According to r2SCAN + spin-orbit coupling, p-type conduction in Rh-Ga compound RhGa$_{3}$ (space group P4$_{2}$/mnm) (remark: The undoped crystal's own electrons and holes change the coefficient by 10 μV/K or more up to 10²¹ per cm³ at 300 K, up to 10²¹ at 600 K and up to 10²¹ at 900 K, and the second set's often at heavier doping and lower temperature too. Those values, of which some even have their sign reversed, hang on the overlap, and on giving electrons and holes the same relaxation time. HSE06 gives these bands no gap) has a maximum power factor per unit relaxation time (PF/τ) at 300 K of 2.6 ×10¹⁰ W/(m K² s), a maximum power factor per unit relaxation time (PF/τ) at 600 K of 2.3 ×10¹⁰ W/(m K² s) and a maximum power factor per unit relaxation time (PF/τ) at 900 K of 0.33 ×10¹⁰ W/(m K² s).
According to r2SCAN + spin-orbit coupling, holes in PtGeSe (space group Pca21) (remark: The undoped crystal's own electrons and holes change the coefficient by 10 μV/K or more up to 10¹⁸ per cm³ at 600 K and up to 10¹⁹ at 900 K, and the second set's often at heavier doping and lower temperature too. Those values, of which some even have their sign reversed, hang on the gap, and on giving electrons and holes the same relaxation time. r2SCAN usually makes a gap too narrow. HSE06 gives these bands a gap of 0.86 eV) has a maximum power factor per unit relaxation time (PF/τ) at 300 K of 26 ×10¹⁰ W/(m K² s), a maximum power factor per unit relaxation time (PF/τ) at 600 K of 60 ×10¹⁰ W/(m K² s) and a maximum power factor per unit relaxation time (PF/τ) at 900 K of 83 ×10¹⁰ W/(m K² s).
At the HSE06 + spin-orbit coupling level, conduction-band electrons in mercury zinc selenide (HgZnSe$_{2}$) (space group Pmn2$_{1}$) shows a maximum power factor per unit relaxation time (PF/τ) at 300 K of 1.1 ×10¹⁰ W/(m K² s), a maximum power factor per unit relaxation time (PF/τ) at 600 K of 3.1 ×10¹⁰ W/(m K² s) and a maximum power factor per unit relaxation time (PF/τ) at 900 K of 5.5 ×10¹⁰ W/(m K² s).
At the HSE06 + spin-orbit coupling level, conduction-band electrons in MgSb$_{2}$Se$_{4}$ (space group C2/m) shows a maximum power factor per unit relaxation time (PF/τ) at 300 K of 4.8 ×10¹⁰ W/(m K² s), a maximum power factor per unit relaxation time (PF/τ) at 600 K of 14 ×10¹⁰ W/(m K² s) and a maximum power factor per unit relaxation time (PF/τ) at 900 K of 26 ×10¹⁰ W/(m K² s).